Simulation summary

compound & symmetry & functional & total spin moment [μB per formula unit] \\
\hline
Cs2 I4 Pt1 & P4/mmm & r2SCAN+rVV10 & 0.00 \\
B2 Ga1 In1 O6 & R$\bar{3}$ & r²SCAN & 0.00 \\